Calculated properties

When Tb4SiBr6 [Pbam] is calculated with r2SCAN+rVV10, the energy above the convex hull is 0.0 meV atom⁻¹, the Fermi-level density of states is 0.29 per eV per atom, the Sommerfeld constant without mass enhancement is 7.6 mJ/(mol K²) and the ρ is 5.18 g/cm3.

When Ir4BiS8 [C2/m] is calculated with r²SCAN, the energy above the convex hull is 0.0 meV atom⁻¹, the cohesive energy (E_coh) is 4.72 eV per atom, the Fermi-level density of states is 0.04 per eV per atom, the Sommerfeld constant without mass enhancement is 1.0 mJ/(mol K²), the ρ is 8.65 g/cm3 and the spin-orbit-corrected formation energy per atom is -0.524 eV per atom.

When ordered HgSe0.5S0.5 [P-4m2] is calculated with r2SCAN+rVV10, the energy above the convex hull is 38 meV atom⁻¹, the cohesive energy (E_coh) is 2.03 eV per atom, the Fermi-level density of states is 0.006 per eV per atom, the Sommerfeld constant without mass enhancement is 0.026 mJ/(mol K²), the ρ is 7.80 g/cm3 and the spin-orbit-corrected formation energy per atom is -0.222 eV per atom.

When Zr6Pd5Zn [P-1] is calculated with r²SCAN, the energy above the convex hull is 61 meV atom⁻¹, the cohesive energy (E_coh) is 5.24 eV per atom, the Fermi-level density of states is 0.76 per eV per atom, the Sommerfeld constant without mass enhancement is 21.4 mJ/(mol K²) and the ρ is 8.48 g/cm3.

When Zn8RhCa3 [R3m] is calculated with r²SCAN, the energy above the convex hull is 101 meV atom⁻¹, the cohesive energy (E_coh) is 2.21 eV per atom, the Fermi-level density of states is 0.41 per eV per atom, the Sommerfeld constant without mass enhancement is 11.6 mJ/(mol K²) and the ρ is 5.91 g/cm3.

We ran r²SCAN on Cu3BrF4 [C2/c] and found that its energy above the convex hull is 57 meV atom⁻¹, its cohesive energy (E_coh) is 3.48 eV per atom, its Fermi-level density of states is 0.27 per eV per atom, its Sommerfeld constant without mass enhancement is 5.12 mJ/(mol K²) and its ρ is 5.15 g/cm3.

We ran r²SCAN on NiHf4N2 [Cmcm] and found that its energy above the convex hull is 0.0 meV atom⁻¹, its cohesive energy (E_coh) is 6.99 eV per atom, its Fermi-level density of states is 0.48 per eV per atom, its Sommerfeld constant without mass enhancement is 7.98 mJ/(mol K²), its ρ is 13.17 g/cm3 and its spin-orbit-corrected formation energy per atom is -1.320 eV per atom.

We ran r²SCAN on C15 Rh2Lu [Fd-3m] and found that its energy above the convex hull is 0.0 meV atom⁻¹, its cohesive energy (E_coh) is 5.86 eV per atom, its Fermi-level density of states is 0.51 per eV per atom, its Sommerfeld constant without mass enhancement is 3.60 mJ/(mol K²) and its ρ is 12.41 g/cm3.

When Ga3RuSc3 [C2/m] is calculated with r²SCAN, the energy above the convex hull is 69 meV atom⁻¹, the cohesive energy (E_coh) is 4.48 eV per atom, the Fermi-level density of states is 0.59 per eV per atom, the Sommerfeld constant without mass enhancement is 9.73 mJ/(mol K²) and the ρ is 5.65 g/cm3.

When Pd5Sc3 [Cmmm] is calculated with r²SCAN, the energy above the convex hull is 22 meV atom⁻¹, the cohesive energy (E_coh) is 4.97 eV per atom, the Fermi-level density of states is 0.50 per eV per atom, the Sommerfeld constant without mass enhancement is 9.52 mJ/(mol K²) and the ρ is 8.26 g/cm3.

When Ga5Sc4Y [P4/mmm] is calculated with r²SCAN, the energy above the convex hull is 74 meV atom⁻¹, the cohesive energy (E_coh) is 4.07 eV per atom, the Fermi-level density of states is 0.41 per eV per atom, the Sommerfeld constant without mass enhancement is 9.7 mJ/(mol K²) and the ρ is 5.28 g/cm3.

When TaTi15O32 [P-4m2] is calculated with r2SCAN+U, the energy above the convex hull is 1 meV atom⁻¹, the Fermi-level density of states is 0.10 per eV per atom, the Sommerfeld constant without mass enhancement is 11.0 mJ/(mol K²), the ρ is 4.22 g/cm3 and the spin-orbit-corrected formation energy per atom is -3.292 eV per atom.

When Ti4FeRh3 [P4/mmm] is calculated with r²SCAN, the energy above the convex hull is 19 meV atom⁻¹, the cohesive energy (E_coh) is 5.63 eV per atom, the Fermi-level density of states is 0.76 per eV per atom, the Sommerfeld constant without mass enhancement is 14.24 mJ/(mol K²) and the ρ is 8.04 g/cm3.

We ran r²SCAN on AlZnYCa [P4mm] and found that its energy above the convex hull is 64 meV atom⁻¹, its cohesive energy (E_coh) is 3.14 eV per atom, its Fermi-level density of states is 0.46 per eV per atom, its Sommerfeld constant without mass enhancement is 4.36 mJ/(mol K²) and its ρ is 3.82 g/cm3.

We ran r²SCAN on AlZnPtNi [P4mm] and found that its energy above the convex hull is 35 meV atom⁻¹, its cohesive energy (E_coh) is 4.50 eV per atom, its Fermi-level density of states is 0.39 per eV per atom, its Sommerfeld constant without mass enhancement is 3.64 mJ/(mol K²), its ρ is 11.09 g/cm3 and its spin-orbit-corrected formation energy per atom is -0.631 eV per atom.

When MoNb4Se9S [R3m] is calculated with r2SCAN+rVV10, the energy above the convex hull is 12 meV atom⁻¹, the cohesive energy (E_coh) is 5.00 eV per atom, the Fermi-level density of states is 0.33 per eV per atom, the Sommerfeld constant without mass enhancement is 11.7 mJ/(mol K²) and the ρ is 6.16 g/cm3.

We ran r²SCAN on Ba4HoPt3O12 [C2/m] and found that its energy above the convex hull is 7 meV atom⁻¹, its Fermi-level density of states is 0.40 per eV per atom, its Sommerfeld constant without mass enhancement is 19.0 mJ/(mol K²), its ρ is 8.23 g/cm3, its net moment of the non-4f electrons is 0.95 μB per formula unit and its spin-orbit-corrected formation energy per atom is -2.134 eV per atom.

When antiperovskite La3InO [Pm-3m] is calculated with r2SCAN+rVV10, the energy above the convex hull is 0.0 meV atom⁻¹, the cohesive energy (E_coh) is 5.26 eV per atom, the Fermi-level density of states is 0.52 per eV per atom, the Sommerfeld constant without mass enhancement is 6.10 mJ/(mol K²) and the ρ is 7.01 g/cm3.

When Hg2TeS [R3m] is calculated with r2SCAN+rVV10, the energy above the convex hull is 65 meV atom⁻¹, the cohesive energy (E_coh) is 1.90 eV per atom, the Fermi-level density of states is 0.04 per eV per atom, the Sommerfeld constant without mass enhancement is 0.40 mJ/(mol K²), the ρ is 7.75 g/cm3 and the spin-orbit-corrected formation energy per atom is -0.151 eV per atom.

We ran r2SCAN+rVV10 on HfBa2As3 [Cmcm] and found that its energy above the convex hull is 8 meV atom⁻¹, its cohesive energy (E_coh) is 4.67 eV per atom, its Fermi-level density of states is 0.17 per eV per atom, its Sommerfeld constant without mass enhancement is 2.34 mJ/(mol K²), its ρ is 6.26 g/cm3 and its spin-orbit-corrected formation energy per atom is -1.287 eV per atom.

When AgNiSr2As2 [P-6m2] is calculated with r²SCAN, the energy above the convex hull is 68 meV atom⁻¹, the cohesive energy (E_coh) is 3.64 eV per atom, the Fermi-level density of states is 0.51 per eV per atom, the Sommerfeld constant without mass enhancement is 7.20 mJ/(mol K²) and the ρ is 5.82 g/cm3.

We ran r²SCAN on Y6C2AsS3 [C2/m] and found that its energy above the convex hull is 34 meV atom⁻¹, its cohesive energy (E_coh) is 6.01 eV per atom, its Fermi-level density of states is 0.17 per eV per atom, its Sommerfeld constant without mass enhancement is 4.7 mJ/(mol K²) and its ρ is 4.94 g/cm3.

We ran r²SCAN on Mg4Ni5Bi4 [R3m] and found that its energy above the convex hull is 54 meV atom⁻¹, its cohesive energy (E_coh) is 3.16 eV per atom, its Fermi-level density of states is 0.46 per eV per atom, its Sommerfeld constant without mass enhancement is 14.0 mJ/(mol K²), its ρ is 8.45 g/cm3 and its spin-orbit-corrected formation energy per atom is -0.097 eV per atom.

When Ni4MnLa [Cmmm] is calculated with r²SCAN, the energy above the convex hull is 19 meV atom⁻¹, the cohesive energy (E_coh) is 4.55 eV per atom, the Fermi-level density of states is 0.63 per eV per atom, the Sommerfeld constant without mass enhancement is 8.82 mJ/(mol K²) and the ρ is 8.03 g/cm3.

We ran r²SCAN on AlCr2Se4 [Fd-3m] and found that its energy above the convex hull is 32 meV atom⁻¹, its cohesive energy (E_coh) is 3.81 eV per atom, its Fermi-level density of states is 0.35 per eV per atom, its Sommerfeld constant without mass enhancement is 5.74 mJ/(mol K²) and its ρ is 4.96 g/cm3.

We ran r²SCAN on Ga3Pt4Y2Ge [P-4m2] and found that its energy above the convex hull is 18 meV atom⁻¹, its cohesive energy (E_coh) is 5.36 eV per atom, its Fermi-level density of states is 0.29 per eV per atom, its Sommerfeld constant without mass enhancement is 6.8 mJ/(mol K²), its ρ is 11.29 g/cm3 and its spin-orbit-corrected formation energy per atom is -1.004 eV per atom.

When Pd2CeSi [Pnma] is calculated with r²SCAN, the energy above the convex hull is 0.0 meV atom⁻¹, the cohesive energy (E_coh) is 5.12 eV per atom, the Fermi-level density of states is 0.63 per eV per atom, the Sommerfeld constant without mass enhancement is 5.92 mJ/(mol K²) and the ρ is 8.45 g/cm3.

We ran r²SCAN on SnPt4Ba2Ge3 [P-4m2] and found that its energy above the convex hull is 56 meV atom⁻¹, its cohesive energy (E_coh) is 4.97 eV per atom, its Fermi-level density of states is 0.47 per eV per atom, its Sommerfeld constant without mass enhancement is 11.1 mJ/(mol K²), its ρ is 10.66 g/cm3 and its spin-orbit-corrected formation energy per atom is -0.774 eV per atom.

We ran r²SCAN on ZrNiP2 [Pnma] and found that its energy above the convex hull is 84 meV atom⁻¹, its cohesive energy (E_coh) is 5.25 eV per atom, its Fermi-level density of states is 0.42 per eV per atom, its Sommerfeld constant without mass enhancement is 3.92 mJ/(mol K²) and its ρ is 5.79 g/cm3.

When Mg5AgAl [C2/c] is calculated with r²SCAN, the energy above the convex hull is 70 meV atom⁻¹, the cohesive energy (E_coh) is 2.16 eV per atom, the Fermi-level density of states is 0.37 per eV per atom, the Sommerfeld constant without mass enhancement is 6.09 mJ/(mol K²) and the ρ is 2.94 g/cm3.

We ran r²SCAN on NiLa3C4 [C2/m] and found that its energy above the convex hull is 6 meV atom⁻¹, its cohesive energy (E_coh) is 6.17 eV per atom, its Fermi-level density of states is 0.54 per eV per atom, its Sommerfeld constant without mass enhancement is 10.16 mJ/(mol K²) and its ρ is 6.29 g/cm3.

When ScPtGa [Pnma] is calculated with r²SCAN, the energy above the convex hull is 0.0 meV atom⁻¹, the cohesive energy (E_coh) is 5.33 eV per atom, the Fermi-level density of states is 0.43 per eV per atom, the Sommerfeld constant without mass enhancement is 3.06 mJ/(mol K²), the ρ is 9.93 g/cm3 and the spin-orbit-corrected formation energy per atom is -1.144 eV per atom.